Simulation summary

DFT (r2SCAN) run on C15 ScAl2 (space group #227) finished: E_hull = 0.0 meV/atom, cohesive energy = 4.27 eV per atom, total density of states (TDOS) at EF = 0.57 per eV per atom, unrenormalised electronic heat capacity coefficient = 4.02 mJ/(mol K²), D_calc = 3.05 g/cm^3; vs experimental value: density = 3.017 g/cm³ (X-ray density)